DFT (r2SCAN) predicts that LaPdSi2 in Cmcm, No. 63 has an average volume per atom of 19.7 Å^3/atom.

HSE06+D3(BJ) predicts that neutral antisite Te on the Cl sublattice in SbTeCl in P3m1, No. 156 (calculated in a cell of 27 atoms) has a calculated maximum bandgap in the neighbourhood of the Fermi energy of 0.643 eV, a calculated ε(lowest unoccupied) − ε(highest occupied) of 0.000 eV, a total spin magnetic moment of the cell of 1 μ_B and a largest atomic spin magnetic moment of 0.314 μ_B.

DFT (r2SCAN) predicts that Ba6Sr5Mg in Immm, No. 71 has a net magnetization of 0.04 μB/atom.

DFT (r2SCAN) gives Ti3Nb3Sn2 in Pmm2, No. 25 a total spin magnetization with SOC of 3.43 μB per formula unit.

DFT (r2SCAN) gives AgCu2O4 in I41/a, No. 88 an electric field gradient V_zz at O of -12.8 ×10²¹ V/m², a η_Q(O) of 0.10, an absolute value of the nuclear quadrupole coupling constant of oxygen of 7.91 MHz and a highest NQR transition frequency for O of 2.37 MHz.

hybrid DFT (HSE06) gives Sc2Te2Se in Cc, No. 9 (+4.5% [010]/[001] shear strain) a calculated band-gap energy of 1.19 eV.

r2SCAN+rVV10 predicts that Tl2CeCu2Se4 in C2/m, No. 12 has a closest Cu–Se contact distance of 2.44 angstrom, a closest Ce–Se contact distance of 2.85 angstrom and a closest Tl–Se contact distance of 3.24 angstrom.

PBEsol+DMFT at 600 K with a fixed double counting gives Ni3Pd4Ag in P4/mmm, No. 123 (double counting: fixed, bands: pbesol, kelvin: 600) a magnetic-ion share of the DMFT DOS at the gap edge where that share is smaller (0 if gapless or if a wide band sets the gap) of 0.00 %.

r2SCAN+rVV10 predicts that ordered Hg0.5Zn0.5Se in R3m, No. 160 has a closest Zn–Se contact distance of 2.43 angstrom and a closest Hg–Se contact distance of 2.62 angstrom.

r2SCAN+rVV10 gives Cd2ZnS2Te in I-4m2, No. 119 an average volume per atom of 25.8 Å^3/atom.

DFT-PBEsol predicts that neutral antisite Ga on the Si sublattice (site 2 of 3) in Sr2Pt3GaSi4 in P-4m2, No. 115 (30-atom supercell, referenced to the pure elements) has a formation energy E_f of 0.27 eV.

r2SCAN shifted to the HSE06 gap predicts that T′-neodymium cuprate has a long-wavelength index of refraction of 2.25, an ion-clamped dielectric constant of 5.08, a real part of the complex refractive index at 589 nm of 2.43, a double refraction at long wavelengths of 0.431, a Δn at 589 nm of 0.638 and a photon energy hν at the 1 per micron onset of direct absorption of 3.13 eV.